Computed values

Zr2HfPbSi2O12 (C2) was studied in PBE, where its unit-cell volume equals 763.1 Å³ and its number of formula units Z equals 2.
Within r2SCAN+rVV10, Sr₅CsN₁₀ (No. 65) is found to have a unit cell volume of 578.6 Å³ and a number of atoms in the cell of 32.